At the MACE-MPA-0 (machine-learned potential) level, Cd9InSb2 (P-3m1) shows a min. optical phonon freq. at Γ (imag. as negative) of -26.58 cm⁻¹.

According to Stillinger-Weber (force field), Hg4Se3S (Amm2) (-1.5% uniaxial strain along [010]) has a min. optical phonon freq. at Γ (imag. as negative) of 18.07 cm⁻¹.

At the r2SCAN level, AgCo4Nb (F-43m) (remark: doubtful) shows a min. optical phonon freq. at Γ (imag. as negative) of -133.1 cm⁻¹.

According to SevenNet-l3i5 (machine-learned potential), Br2ClNa3 (P-3m1) has a min. optical phonon freq. at Γ (imag. as negative) of 53.39 cm⁻¹.

At the r2SCAN level, antifluorite Mg2Si (+2% biaxial strain parallel to (111), zero out-of-plane strain) shows a min. optical phonon freq. at Γ (imag. as negative) of 251.4 cm⁻¹.

According to MACE-MPA-0 (machine-learned potential), BeHg2Te4Zn (R3m) ((10-10) in-plane biaxial strain of +2.4%) has a min. optical phonon freq. at Γ (imag. as negative) of 21.50 cm⁻¹.

At the HSE12s level, Al2LiTi3 (Cmmm) shows a min. optical phonon freq. at Γ (imag. as negative) of 191.3 cm⁻¹.

According to PET-OMat-S (machine-learned potential), Re3Ga (Fm-3m) (on the lattice of Mn3Ga) has a min. optical phonon freq. at Γ (imag. as negative) of 181.9 cm⁻¹.

At the PBEsol level, NbPtCu4 (F-43m) (+0.8% biaxial strain in the (110) plane) shows a min. optical phonon freq. at Γ (imag. as negative) of 95.92 cm⁻¹.

According to EAM (force field), CoNi2 (I4/mmm) (+1% biaxial strain parallel to (001), zero out-of-plane strain) has a min. optical phonon freq. at Γ (imag. as negative) of 152.0 cm⁻¹.

According to PET-OMat-S (machine-learned potential), CaCu2Zn2 (I4/mmm) has a min. optical phonon freq. at Γ (imag. as negative) of 88.69 cm⁻¹.

According to HSEsol, A15 IrMo3 (at 2.5 GPa) has a min. optical phonon freq. at Γ (imag. as negative) of 84.73 cm⁻¹.

At the PET-MAD-S 1.6 (machine-learned potential) level, CdGeNa2S4 (Pmn2_1) shows a min. optical phonon freq. at Γ (imag. as negative) of 31.00 cm⁻¹.

According to PBEsol, As2CuK4Rb (R-3m) has a min. optical phonon freq. at Γ (imag. as negative) of 49.28 cm⁻¹.

At the PBEsol level, PbTe4Zn3 (P-43m) shows a min. optical phonon freq. at Γ (imag. as negative) of 29.03 cm⁻¹.

At the SevenNet-0 (machine-learned potential) level, AlZn3 (C2/m) ((010) in-plane biaxial strain of -2%) shows a min. optical phonon freq. at Γ (imag. as negative) of 66.23 cm⁻¹.

At the PBEsol level, MnV2 (I4/mmm) shows a min. optical phonon freq. at Γ (imag. as negative) of 229.4 cm⁻¹.

At the PBEsol level, AuNiO2 (P63/mmc) shows a min. optical phonon freq. at Γ (imag. as negative) of 58.05 cm⁻¹.

At the r2SCAN+D3(BJ)-ATM level, ordered Zn0.5Cd0.5S0.5Se0.5 (Cm) (at 1.5 GPa) shows a min. optical phonon freq. at Γ (imag. as negative) of 36.97 cm⁻¹, a direction-averaged optical dielectric constant of 5.866 and a long-wavelength index of refraction (isotropic average) of 2.422.

At the SevenNet-l3i5 (machine-learned potential) level, cubic perovskite F3KYb (Pm-3m) shows a min. optical phonon freq. at Γ (imag. as negative) of -28.26 cm⁻¹.

At the HSE06 level, YScGa2N4 (P4mm) (on the lattice of YScIn2N4) shows a min. optical phonon freq. at Γ (imag. as negative) of -275.3 cm⁻¹.

According to PBEsol, GaGe2O7Sc (C2) has a min. optical phonon freq. at Γ (imag. as negative) of -25.95 cm⁻¹, a direction-averaged optical dielectric constant of 3.957 and a long-wavelength index of refraction (isotropic average) of 1.989.

According to HISS, VSb2 (I4/mcm) has a min. optical phonon freq. at Γ (imag. as negative) of 118.6 cm⁻¹.

At the PET-MAD-S 1.6 (machine-learned potential) level, LiBaBi (P-6m2) shows a min. optical phonon freq. at Γ (imag. as negative) of 69.30 cm⁻¹, a direction-averaged lattice contribution to the thermal conductivity at 300 K of 3.728 W m-1 K-1, a lattice thermal conductivity perpendicular to the c axis at 300 K of 4.143 W m-1 K-1, a c-axis lattice thermal conductivity at 300 K of 2.900 W m-1 K-1 and a mean phonon thermal conductivity κph at 300 K, excluding phonon-isotope scattering of 3.747 W m-1 K-1.

According to PBEsol, KNa2Sb (R3m) has a min. optical phonon freq. at Γ (imag. as negative) of 71.91 cm⁻¹.

At the SevenNet-l3i5 (machine-learned potential) level, Pb2Zr3O8 (C2/m) shows a min. optical phonon freq. at Γ (imag. as negative) of 62.93 cm⁻¹.

According to r2SCAN, CSSc2 (R3m) ((0001) in-plane biaxial strain of -1%) has a min. optical phonon freq. at Γ (imag. as negative) of 210.9 cm⁻¹.

According to rigid-ion Morse (force field), ordered Ni2Sn0.5Si0.5O4 (F-43m) has a min. optical phonon freq. at Γ (imag. as negative) of 130.2 cm⁻¹.

According to PET-OMat-S (machine-learned potential), Zr3CoZn2 (P4/mmm) (remark: not the ground state) has a min. optical phonon freq. at Γ (imag. as negative) of 57.76 cm⁻¹.

At the PBEsol level, As2B4P3Sb (R3m) (at 6 GPa) shows a min. optical phonon freq. at Γ (imag. as negative) of 45.00 cm⁻¹.

At the LDA level, BaAl2O4 (P6322) shows a min. optical phonon freq. at Γ (imag. as negative) of 49.03 cm⁻¹.

At the PET-OMat-S (machine-learned potential) level, CdPb2STe2 (P-3m1) shows a min. optical phonon freq. at Γ (imag. as negative) of 37.31 cm⁻¹.